[PBEsol, quasi-harmonic to first order, at constant pressure, with the electrons' part, if any] La2Be2GeSi (P63mc): constant-pressure heat capacity at 300 K calculated with PBEsol = 135.0 J/(mol K)